DFT results

[r²SCAN] Al4Ta2Sc (space group #139): 400–700 nm absorption cross section per volume of a sphere in water in the small-particle limit = 14 μm²/μm³, 700–1350 nm absorption cross section per volume of a sphere in water in the small-particle limit = 5.2 μm²/μm³
[r²SCAN] MnBiS2Br (space group #12): ⟨V_Bader⟩(Bi) = 23.0 Å³, ⟨V_Bader⟩(Mn) = 12.0 Å³, ⟨V_Bader⟩(S) = 25.9 Å³, ⟨V_Bader⟩(Br) = 31.9 Å³
[r²SCAN+rVV10] Fm-3m PbSe(111) on C2/m Ga4GeO8(20-1): work per unit area to separate the interface into two free surfaces = 0.252 J m⁻², shortest nearest-neighbour distance across the interface = 2.93 Å, interface dipole = -1.24 eV
[PBE+D3] wurtzite-derived Zn2PN3: E_f = -0.44 eV atom⁻¹
[r²SCAN+rVV10] Ca2SrF (space group #227): dip position in the reflection spectrum = 460 nm, reflectivity at the dip = 43 %
[r²SCAN] IrPd2Ag (space group R-3m): density = 14.05 g/cm3, energy relative to competing phases = 109 meV/atom, cohesive energy (E_coh) = 4.48 eV atom⁻¹, total density of states (TDOS) at E_F = 0.96 per eV per atom
[r²SCAN+rVV10] rock-salt LaSb (space group Fm-3m), (100) surface, ending in LaSb over LaSb: outward shift δz of outer La atoms with respect to mid-slab = -0.09 Å, outward shift δz of outer Sb atoms with respect to mid-slab = 0.03 Å
[GGA-PBEsol] AgSnGe2Te4 (space group P2/m): cell volume per atom = 26.2 A^3/atom